Computed values

[r2SCAN meta-GGA] Li13P4N10Cl3 (Fm-3m): ⟨q_Bader⟩(Li) = 0.90 e, ⟨q_Bader⟩(P) = 3.53 e, ⟨q_Bader⟩(N) = -2.29 e, ⟨q_Bader⟩(Cl) = -0.93 e
[r2SCAN meta-GGA] TaV2Ga (P4/mmm): ⟨q_Bader⟩(Ta) = -0.13 e, ⟨q_Bader⟩(V) = 0.47 e, ⟨q_Bader⟩(Ga) = -0.81 e
[r2SCAN meta-GGA] Y2Cu3AuAl4 (P-4m2): ⟨q_Bader⟩(Y) = 1.70 e, ⟨q_Bader⟩(Cu) = -1.97 e, ⟨q_Bader⟩(Au) = -2.32 e, ⟨q_Bader⟩(Al) = 1.21 e
[r2SCAN meta-GGA] BaCoGa4 (Pmma): ⟨q_Bader⟩(Ba) = 1.19 e, ⟨q_Bader⟩(Co) = -0.61 e, ⟨q_Bader⟩(Ga) = -0.15 e